First-principles data

According to r2SCAN+rVV10, MgMn₂Te₄ [Fd3̄m] has an energy above the ground-state hull of 67 meV atom⁻¹, a cohesive energy E_c of 3.24 eV atom⁻¹, a D(E_F) of 0.40 per eV per atom, a Sommerfeld parameter γ from the bare DOS at E_F of 6.65 mJ/(mol K²), a theoretical density of 5.34 g/cm3 and a formation energy with SOC of -0.560 eV atom⁻¹.

At the r²SCAN level, ScTiCoIr [F4̄3m] shows an energy above the ground-state hull of 32 meV atom⁻¹, a cohesive energy E_c of 5.87 eV atom⁻¹, a D(E_F) of 0.35 per eV per atom, a Sommerfeld parameter γ from the bare DOS at E_F of 3.28 mJ/(mol K²), a theoretical density of 9.40 g/cm3 and a formation energy with SOC of -0.731 eV atom⁻¹.

According to r²SCAN, Y₂Sc₃Ru₂ [C2/m] has an energy above the ground-state hull of 52 meV atom⁻¹, a cohesive energy E_c of 5.06 eV atom⁻¹, a D(E_F) of 0.94 per eV per atom, a Sommerfeld parameter γ from the bare DOS at E_F of 15.47 mJ/(mol K²) and a theoretical density of 5.39 g/cm3.

At the r²SCAN level, Hf4PdPt3 [Pm] shows an energy above the ground-state hull of 0.0 meV atom⁻¹, a cohesive energy E_c of 6.92 eV atom⁻¹, a D(E_F) of 0.45 per eV per atom, a Sommerfeld parameter γ from the bare DOS at E_F of 8.48 mJ/(mol K²), a theoretical density of 15.68 g/cm3 and a formation energy with SOC of -1.093 eV atom⁻¹.